DFT results

When Bi3GaS6 (Cmc21) is calculated with HSE06, the unit-cell volume is 994.8 Å³ and the number of atoms in the cell is 40. We ran r²SCAN on Cd4Se3Te (P3m1) and found that its unit-cell volume is 243.2 Å³, its number of formula units Z is 1 and its volume per atom is 30.40 Å³. We ran GGA-PBE on Ta2Nb2CN3 (Cm, no. 8) and found that its volume of the unit cell is 175.6 Å³ and its number of atoms in the cell is 16. When Cu2CoSe3 (Pmmn, no. 59) is calculated with r²SCAN, the conventional cell volume is 209.4 Å³ and the number of formula units Z is 2. When CaLaRu2Sn2 (P4mm, no. 99) is calculated with HSE06, the volume of the unit cell (6 atoms) is 146.2 Å³. When Mn6PtPd (Fm-3m, no. 225) is calculated with r²SCAN (remark: doubtful), the unit cell volume is 491.3 Å³ and the number of atoms in the cell is 32. When CdZn4S5 (I-4m2, no. 119) is calculated with LDA, the volume of the conventional unit cell is 394.8 Å³, the number of formula units Z is 2 and the volume per atom is 19.74 Å³. We ran r²SCAN on Rh2IrAl3 (P4/mmm, no. 123) and found that its unit-cell volume is 79.60 Å³, its number of formula units Z is 1 and its volume per atom is 13.27 Å³. We ran LDA on SnGe (Pmna) and found that its cell volume is 225.5 Å³ and its number of formula units Z is 4. We ran r²SCAN on Sr2Pt7 (R-3m, no. 166) and found that its unit-cell volume (hexagonal axes) is 1030 Å³, its number of formula units Z is 6 and its volume per atom is 19.08 Å³. We ran GGA-PBEsol on Co3Ni (P4/mmm) and found that its unit-cell volume (4 atoms) is 41.49 Å³. We ran r²SCAN on EuLa2Ga3 (P4/mmm) and found that its volume of the unit cell (Z = 1) is 159.9 Å³. We ran r2SCAN+rVV10 on Sr(ClO2)2 (Ccce) and found that its conventional cell volume is 430.6 Å³, its number of formula units Z is 4 and its volume per atom is 15.38 Å³. We ran r²SCAN on La3In2 (I4/mmm) (remark: doubtful: it relaxed to a cell whose proportions differ from the given one's by over 8%) and found that its unit cell volume (10 atoms) is 319.9 Å³ and its volume per atom is 31.99 Å³. When KBiSn2O6 (R3, no. 146) is calculated with r²SCAN, the volume of the conventional unit cell (hexagonal axes) is 406.8 Å³ and the number of atoms in the cell is 30. When hcp Tc is calculated with LDA, the volume of the unit cell is 27.48 Å³, the number of atoms in the cell is 2 and the volume per atom is 13.74 Å³. We ran PET-OMat-S (machine-learned potential) on Sc2GaP (Cmcm) and found that its volume of the unit cell is 313.0 Å³, its number of formula units Z is 4 and its volume per atom is 19.56 Å³. We ran r2SCAN+rVV10 on Zn8SeS7 (Pm, no. 6) and found that its volume of the unit cell is 631.4 Å³ and its number of atoms in the cell is 32. When PtNi2RuAl2 (P4mm, no. 99) is calculated with PET-OMat-S (machine-learned potential), the volume of the unit cell (Z = 1) is 77.57 Å³ and the volume per atom is 12.93 Å³. When CsI (Fm-3m, no. 225) is calculated with LDA, the unit cell volume is 414.5 Å³ and the number of formula units Z is 4. When InBSF4 (F-43m, no. 216) is calculated with r²SCAN, the volume of the conventional unit cell is 350.3 Å³, the number of formula units Z is 4 and the volume per atom is 12.51 Å³. When CrMnRh6 (P4/mmm, no. 123) is calculated with PET-OMat-S (machine-learned potential), the volume of the conventional unit cell (Z = 1) is 109.2 Å³. We ran r²SCAN on Na3SbO4 (P2/c, no. 13) and found that its unit cell volume is 193.4 Å³ and its number of atoms in the cell is 16. We ran HSEsol on TaSiGe (P3_112, no. 151) and found that its unit cell volume is 133.8 Å³ and its number of atoms in the cell is 9.